## trigonal NiPtIrO6 (space group P-31c, trigonal)
r2SCAN+U results
distance to the convex hull: 91 meV/atom
density of states at the Fermi level: 0.13 per eV per atom
band value of the electronic specific heat coefficient: 2.88 mJ/(mol K²)
ρ: 9.29 g cm⁻³
SOC-corrected formation energy: -0.842 eV/atom

## Ru3Si (space group Fm-3m)
PBEsol+DMFT results
Sommerfeld coefficient γ: 30.576 mJ/(mol K²)

## wilkmanite (Ni3Se4)
r²SCAN results
distance to the convex hull: 40 meV/atom
E_coh: 3.77 eV/atom
density of states at the Fermi level: 0.42 per eV per atom
band value of the electronic specific heat coefficient: 6.86 mJ/(mol K²)
ρ: 6.87 g cm⁻³
measured: density 6.88 g/cm³ (wilkmanite)

## rhombohedral Cr3Se4 (space group R-3, rhombohedral)
PBEsol+DMFT results
Sommerfeld coefficient γ: 12.012 mJ/(mol K²)